Simulation summary

thallium cerium telluride Tl9CeTe6 (space group I4/m); r2SCAN+rVV10; total spin moment 1.00 μB/formula unit
gadolinium oxide Gd3O4 (space group P-3m1); r²SCAN (remark: the magnetic order is undecided); magnetic moment 1.40 μB per formula unit
cesium copper zirconium telluride CsCuZrTe3 (space group Cmcm); r2SCAN+rVV10; total spin moment per formula unit 0.00 μB
TlScPuBr6 (space group P-31c); r2SCAN+U; magnetic moment per formula unit 6.00 μB
EuReC2 (space group Cmcm); PBE+U (remark: another spin order may be lower); total magnetic moment 6.98 μB per formula unit
half-Heusler titanium nickel stannide; r²SCAN; magnetic moment 0.00 μB/formula unit
iron metagermanate (space group C2/m); r²SCAN (remark: the magnetic order is undecided); magnetic moment per formula unit 4.02 μB
Ac2CoNpO6 (space group P21/c); r²SCAN (remark: the magnetic order is undecided); net moment 6.0 μB/formula unit
tantalum tungsten carbide TaWC2 (space group R-3m); GGA-PBE; net moment 0.00 μB per formula unit
vanadium(IV) sulfide (space group Fd-3m); GGA-PBEsol; magnetic moment per formula unit 0.20 μB
Li2CrOF5 (space group Cm); GGA-PBEsol (remark: another spin order may be lower); net moment per formula unit 1.00 μB
EuHLiTe (space group P4/nmm); GGA-PBEsol (remark: another spin order may be lower); total spin moment per formula unit 7.0 μB